CuCaGe2 [Cmcm, orthorhombic] | DFT (r2SCAN) | energy above hull 21 meV/atom | cohesive energy 3.88 eV/atom | states at Fermi level 0.27 per eV per atom | unenhanced Sommerfeld coefficient 2.56 mJ/(mol K²) | density 5.42 g/cm³
amorphous Si69Zr16Al15 oxide | r2SCAN+rVV10 (remark: a learned potential made the glass) | vibrational entropy at 300 K 1.82 k_B per atom | zero-point energy 96.7 meV/atom
a-Si-Al-B-O-N (cation ratio Si:Al:B = 40:38:22, N/(N+O) = 0.17) | r2SCAN+rVV10 (remark: a learned potential made the glass) | vibrational entropy at 300 K 1.56 k_B per atom | zero-point energy 106 meV/atom
Bi2Ti6P (10-10) surface [P-62m, hexagonal], 6.3 Å thick film | PBEsol+DMFT | electronic heat capacity coefficient γ 67.329 mJ/(mol K²)
Ag12Te6Se [R-3, rhombohedral] | DFT (r2SCAN) | energy above hull 46 meV/atom | cohesive energy 2.72 eV/atom | states at Fermi level 0.46 per eV per atom | unenhanced Sommerfeld coefficient 20.5 mJ/(mol K²) | density 7.91 g/cm³ | formation energy with spin-orbit coupling -0.055 eV/atom
AlGaNb2Ti4H2 [C2, monoclinic] | a learned potential, harmonic, at constant volume, without any electrons' part, on a structure that the potential relaxed and DFT didn't | harmonic heat capacity at 298 K by a learned potential 188 J/(mol K)
half-Heusler PtMgSb | r2SCAN, harmonic, at constant volume | harmonic heat capacity at 298 K by r2SCAN 71.1 J/(mol K)
AlTaNb [Imma, orthorhombic], keeping the NbWAl lattice | PBEsol+DMFT | electronic heat capacity coefficient γ 5.802 mJ/(mol K²)
Ta3NbW2C3 [P3m1] | PBEsol+DMFT | electronic heat capacity coefficient γ 7.965 mJ/(mol K²)
ZnMg3O4 [Pmmm, orthorhombic] | DFT (r2SCAN) | vibrational entropy (50 K) 2.4 J/(mol K) | vibrational entropy (100 K) 18.4 J/(mol K) | vibrational entropy (200 K) 72.0 J/(mol K) | vibrational entropy (298 K) 126.4 J/(mol K) | vibrational entropy (600 K) 246.4 J/(mol K) | vibrational entropy (1000 K) 344.0 J/(mol K)
Zn10LaCa [Pmmm, orthorhombic] | DFT (r2SCAN) | energy above hull 1 meV/atom | cohesive energy 2.04 eV/atom | states at Fermi level 0.33 per eV per atom | unenhanced Sommerfeld coefficient 9.4 mJ/(mol K²) | density 6.60 g/cm³
MnYSr2S5 [Cmc2_1, orthorhombic] | DFT (r2SCAN) | vibrational entropy (50 K) 34.2 J/(mol K) | vibrational entropy (100 K) 104.4 J/(mol K) | vibrational entropy (200 K) 220.5 J/(mol K) | vibrational entropy (298 K) 301.5 J/(mol K) | vibrational entropy (600 K) 452.7 J/(mol K) | vibrational entropy (1000 K) 566.1 J/(mol K)
CsCl-type RhY | PET-OMAD-S (machine-learned potential) | mean linear thermal expansion coefficient at 300 K 10.65 10⁻⁶/K | mean Grüneisen parameter at 300 K 1.699 | heat capacity at constant pressure at 300 K 49.06 J/(mol K) | entropy at 298.15 K 78.80 J/(mol K)
Al11Zr5 [P4mm, tetragonal] | DFT (r2SCAN) | energy above hull 81 meV/atom | cohesive energy 4.75 eV/atom | states at Fermi level 0.32 per eV per atom | unenhanced Sommerfeld coefficient 12.0 mJ/(mol K²) | density 4.41 g/cm³
Pd2CoFe [Cm, monoclinic] | DFT (r2SCAN) | energy above hull 81 meV/atom | cohesive energy 4.46 eV/atom | states at Fermi level 0.50 per eV per atom | unenhanced Sommerfeld coefficient 4.68 mJ/(mol K²) | density 10.14 g/cm³
Ru2HfY [P4/mmm, tetragonal] | DFT (r2SCAN) | energy above hull 6 meV/atom | cohesive energy 6.37 eV/atom | states at Fermi level 0.38 per eV per atom | unenhanced Sommerfeld coefficient 3.60 mJ/(mol K²) | density 10.76 g/cm³ | formation energy with spin-orbit coupling -0.601 eV/atom
Ni3S [Cmcm], +4.5% biaxial strain in the (001) plane | PBEsol+DMFT | electronic heat capacity coefficient γ 16.704 mJ/(mol K²)
KLi2BO3 [Pnma] | DFT (r2SCAN) | isochoric heat capacity (50 K) 23.1 J/(mol K) | isochoric heat capacity (100 K) 51.8 J/(mol K) | isochoric heat capacity (200 K) 92.4 J/(mol K) | isochoric heat capacity (298 K) 117.6 J/(mol K) | isochoric heat capacity (600 K) 151.9 J/(mol K) | isochoric heat capacity (1000 K) 165.2 J/(mol K)
TiZrCa2Ge2O10 [P-1, triclinic] | DFT (r2SCAN) | isochoric heat capacity (50 K) 40 J/(mol K) | isochoric heat capacity (100 K) 123 J/(mol K) | isochoric heat capacity (200 K) 238 J/(mol K) | isochoric heat capacity (298 K) 299 J/(mol K) | isochoric heat capacity (600 K) 366 J/(mol K) | isochoric heat capacity (1000 K) 387 J/(mol K)
CuHfP2 [P4/nmm, tetragonal] | DFT (r2SCAN) | energy above hull 68 meV/atom | cohesive energy 5.02 eV/atom | states at Fermi level 0.30 per eV per atom | unenhanced Sommerfeld coefficient 2.84 mJ/(mol K²) | density 8.54 g/cm³ | formation energy with spin-orbit coupling -0.755 eV/atom
CSi7 [Pmm2, orthorhombic] | PET-OMAD-S (machine-learned potential) | lowest optical phonon at the zone centre (negative if imaginary) 106.7 cm⁻¹ | mean linear thermal expansion coefficient at 300 K 1.737 10⁻⁶/K | mean Grüneisen parameter at 300 K 0.292 | heat capacity at constant pressure at 300 K 152.64 J/(mol K) | entropy at 298.15 K 144.40 J/(mol K)
SnGeSi2 [I-42d, tetragonal] | r2SCAN, harmonic, at constant volume | harmonic heat capacity at 298 K by r2SCAN 87.6 J/(mol K)
Ga-alloyed Ag3Sn (Ga site fraction 2/6 on the Sn sublattice) | DFT (r2SCAN) | volume change on forming from the elements -5.01 % | heat of formation -0.00228 eV/atom | energy above competing phases 0.0093 eV/atom
Ba(O2)2 [C2/c] | DFT (r2SCAN) | energy above hull 58 meV/atom | cohesive energy 3.89 eV/atom | states at Fermi level 0.40 per eV per atom | unenhanced Sommerfeld coefficient 4.75 mJ/(mol K²) | density 4.63 g/cm³
Sn2Zn2AsP3 [C2, monoclinic] | DFT (r2SCAN) | isochoric heat capacity (50 K) 52.8 J/(mol K) | isochoric heat capacity (100 K) 108.0 J/(mol K) | isochoric heat capacity (200 K) 163.2 J/(mol K) | isochoric heat capacity (298 K) 180.8 J/(mol K) | isochoric heat capacity (600 K) 194.4 J/(mol K) | isochoric heat capacity (1000 K) 197.6 J/(mol K)
Ir2WMg [P4/mmm, tetragonal] | DFT (r2SCAN) | energy above hull 5 meV/atom | cohesive energy 6.36 eV/atom | states at Fermi level 0.45 per eV per atom | unenhanced Sommerfeld coefficient 4.28 mJ/(mol K²) | density 16.43 g/cm³ | formation energy with spin-orbit coupling -0.359 eV/atom
ScPtNiCu [Pmmm] | PBEsol+DMFT | electronic heat capacity coefficient γ 2.500 mJ/(mol K²)
VNbS5 [P2_1/m, monoclinic] | r2SCAN+rVV10 | energy above hull 0.0 meV/atom | cohesive energy 4.89 eV/atom | states at Fermi level 0.27 per eV per atom | unenhanced Sommerfeld coefficient 4.48 mJ/(mol K²) | density 3.82 g/cm³
D019 Mg3Y [P6_3/mmc, hexagonal] | DFT-PBEsol | entropy at 298.15 K 134.48 J/(mol K)
In2BaTe2Se2 [Cccm, orthorhombic] | r2SCAN+rVV10 | vibrational entropy (50 K) 63.7 J/(mol K) | vibrational entropy (100 K) 143.5 J/(mol K) | vibrational entropy (200 K) 249.9 J/(mol K) | vibrational entropy (298 K) 316.4 J/(mol K) | vibrational entropy (600 K) 436.8 J/(mol K) | vibrational entropy (1000 K) 525.7 J/(mol K)
LaSi10 [P6_3/mmc, hexagonal] | DFT (r2SCAN) | energy above hull 281 meV/atom | cohesive energy 4.51 eV/atom | states at Fermi level 0.32 per eV per atom | unenhanced Sommerfeld coefficient 8.4 mJ/(mol K²) | density 3.68 g/cm³
Sn2TiSc3N2 [P3m1, trigonal] | DFT (r2SCAN) | energy above hull 47 meV/atom | cohesive energy 5.44 eV/atom | states at Fermi level 0.36 per eV per atom | unenhanced Sommerfeld coefficient 6.80 mJ/(mol K²) | density 5.74 g/cm³ | formation energy with spin-orbit coupling -1.334 eV/atom